Computed values

Mn₄BrClI₁₀ [Imm2] by rev-vdW-DF2 → unit cell volume 1037 Å³, number of formula units Z 2
AuGaTeSe [I2₁2₁2₁] by HSE → cell volume V (Z = 4) 437.9 Å³
TaCoPtAl [F4̄3m] by EAM (force field) → conventional cell volume (Z = 4) 244.8 Å³, volume per atom 15.30 Å³
PtCu [Pm3̄m] by PET-MAD-S 1.6 (machine-learned potential) → unit cell volume (Z = 1) 27.03 Å³, volume per atom 13.52 Å³